Task: estimate the r²SCAN result for trigonal WVP2 (space group #164).
Answer: unit cell volume (Z = 1) 55.20 Å³